Calculated properties

- Al17O21N3 (space group Cm, #8): r2SCAN+rVV10 atomic volume 9.1 Å3/atom